Pt$_{3}$Hf$_{3}$Re$_{8}$Se$_{12}$S$_{16}$ (P$\bar{1}$, No. 2); vdW-DF-cx; volume of the conventional unit cell (42 atoms): 879.5 Å³; volume per atom: 20.94 Å³
Ga$_{4}$PAs$_{2}$Sb (Pm, No. 6); DFT-PBEsol; volume of the conventional unit cell: 187.4 Å³; number of atoms in the cell: 8